Computed values

| Crystal | Symmetry | Case | Method | Frequency at 50% cumulative lattice thermal conductivity for 100 nm grains [cm^-1] | Frequency at 90% cumulative lattice thermal conductivity for 100 nm grains [cm^-1] |
|---|---|---|---|---|---|
| BeCdTe₂ | Pna2₁ | at 600 K | r2SCAN+rVV10 | 36 | 114 |
| α-Sm₂S₃ | - | at 300 K | r²SCAN | 63 | 136 |
| Mg₂SeBr₂ | R-3m | at 300 K | r2SCAN+rVV10 | 68 | 135 |
| In₂CaBa₂As₄ | C2/m | at 300 K | r2SCAN+rVV10 | 43 | 104 |
| olivine-type SnMg₂S₄ | - | at 600 K | r²SCAN | 53 | 142 |
| GaZnPS | R3m | at 300 K | r²SCAN | 82 | 145 |
| Ba₇Br₂Cl₁₂ | P-6 | at 300 K | r2SCAN+rVV10 | 29 | 117 |
| Cr₂AgYO₈ | I-4m2 | at 300 K | r²SCAN | 58 | 165 |
| defect pyrochlore Fe₂RbF₆ | - | at 300 K | r2SCAN+U | 47 | 359 |
| Cr₂MnS₄ | C2/m | at 600 K | r²SCAN | 86 | 204 |
| BaLaZrN3 | P21/m | at 600 K | r²SCAN | 68 | 339 |
| tetragonal As₂O₅ | - | at 600 K | r²SCAN | 96 | 275 |